BaSrLuBiO6 (space group Pc) by HSE06 → energy of formation -2.5 eV per atom